Q: What does r2SCAN meta-GGA give for Sn₃Pt₂MgCa₂ (Cm)?
A: The absorption cross section per particle volume (C_abs/V) for a small sphere immersed in water, 400 to 700 nm is 16 μm²/μm³ and the absorption cross section per particle volume (C_abs/V) for a small sphere immersed in water, 700 to 1350 nm is 6.4 μm²/μm³.

Task: estimate the r2SCAN+rVV10 result for Bi₂Mg (I4/mmm).
Answer: absorption cross section per particle volume (C_abs/V) for a small sphere immersed in water, 400 to 700 nm 21 μm²/μm³ and absorption cross section per particle volume (C_abs/V) for a small sphere immersed in water, 700 to 1350 nm 2.6 μm²/μm³

Task: estimate the r2SCAN meta-GGA result for YWB3 (P21/m).
Answer: absorption cross section per particle volume (C_abs/V) for a small sphere immersed in water, 400 to 700 nm 15 μm²/μm³ and absorption cross section per particle volume (C_abs/V) for a small sphere immersed in water, 700 to 1350 nm 5.7 μm²/μm³

Q: What does r2SCAN meta-GGA give for ZrGeAs (Pnma)?
A: The absorption cross section per particle volume (C_abs/V) for a small sphere immersed in water, 400 to 700 nm is 7.9 μm²/μm³ and the absorption cross section per particle volume (C_abs/V) for a small sphere immersed in water, 700 to 1350 nm is 5.1 μm²/μm³.

Task: estimate the r2SCAN meta-GGA result for AgPdF4 (I4/mcm).
Answer: absorption cross section per particle volume (C_abs/V) for a small sphere immersed in water, 400 to 700 nm 17 μm²/μm³ and absorption cross section per particle volume (C_abs/V) for a small sphere immersed in water, 700 to 1350 nm 10 μm²/μm³

Q: What does r2SCAN meta-GGA give for Cu₅Pt₃ (C2/m)?
A: The absorption cross section per particle volume (C_abs/V) for a small sphere immersed in water, 400 to 700 nm is 18 μm²/μm³ and the absorption cross section per particle volume (C_abs/V) for a small sphere immersed in water, 700 to 1350 nm is 4.6 μm²/μm³.

Task: estimate the r2SCAN meta-GGA result for YZrRh (P-62m).
Answer: absorption cross section per particle volume (C_abs/V) for a small sphere immersed in water, 400 to 700 nm 14 μm²/μm³ and absorption cross section per particle volume (C_abs/V) for a small sphere immersed in water, 700 to 1350 nm 6.3 μm²/μm³

Task: estimate the r2SCAN meta-GGA result for IrNi (P4/mmm).
Answer: absorption cross section per particle volume (C_abs/V) for a small sphere immersed in water, 400 to 700 nm 8.8 μm²/μm³ and absorption cross section per particle volume (C_abs/V) for a small sphere immersed in water, 700 to 1350 nm 1.7 μm²/μm³

Task: estimate the r2SCAN meta-GGA result for AgPd₂Ta (P4/mmm).
Answer: absorption cross section per particle volume (C_abs/V) for a small sphere immersed in water, 400 to 700 nm 18 μm²/μm³ and absorption cross section per particle volume (C_abs/V) for a small sphere immersed in water, 700 to 1350 nm 4.5 μm²/μm³

Task: estimate the r2SCAN meta-GGA result for Ru₄TaZr₃ (R3̄m).
Answer: absorption cross section per particle volume (C_abs/V) for a small sphere immersed in water, 400 to 700 nm 9.4 μm²/μm³ and absorption cross section per particle volume (C_abs/V) for a small sphere immersed in water, 700 to 1350 nm 5.2 μm²/μm³

Task: estimate the r2SCAN meta-GGA result for Tb₅Si₃C (P6₃/mcm).
Answer: absorption cross section per particle volume (C_abs/V) for a small sphere immersed in water, 400 to 700 nm 16 μm²/μm³ and absorption cross section per particle volume (C_abs/V) for a small sphere immersed in water, 700 to 1350 nm 6.6 μm²/μm³

Q: What does r2SCAN meta-GGA give for Ti2Ru5GeB2 (P4/mbm)?
A: The absorption cross section per particle volume (C_abs/V) for a small sphere immersed in water, 400 to 700 nm is 7.7 μm²/μm³ and the absorption cross section per particle volume (C_abs/V) for a small sphere immersed in water, 700 to 1350 nm is 3.5 μm²/μm³.

Q: What does r2SCAN meta-GGA give for ordered Ba₀.₇₅Ca₀.₂₅Pt₂ (R3m)?
A: The absorption cross section per particle volume (C_abs/V) for a small sphere immersed in water, 400 to 700 nm is 19 μm²/μm³ and the absorption cross section per particle volume (C_abs/V) for a small sphere immersed in water, 700 to 1350 nm is 5.0 μm²/μm³.

Q: What does r2SCAN+U give for rutile MoO₂?
A: The absorption cross section per particle volume (C_abs/V) for a small sphere immersed in water, 400 to 700 nm is 14 μm²/μm³ and the absorption cross section per particle volume (C_abs/V) for a small sphere immersed in water, 700 to 1350 nm is 16 μm²/μm³.

Task: estimate the r2SCAN meta-GGA result for Ta2NbRh (Ama2).
Answer: absorption cross section per particle volume (C_abs/V) for a small sphere immersed in water, 400 to 700 nm 9.2 μm²/μm³ and absorption cross section per particle volume (C_abs/V) for a small sphere immersed in water, 700 to 1350 nm 2.8 μm²/μm³

Q: What does r2SCAN meta-GGA give for Nb₃GaBa₄O₁₂ (Im3̄m)?
A: The absorption cross section per particle volume (C_abs/V) for a small sphere immersed in water, 400 to 700 nm is 0.90 μm²/μm³ and the absorption cross section per particle volume (C_abs/V) for a small sphere immersed in water, 700 to 1350 nm is 15 μm²/μm³.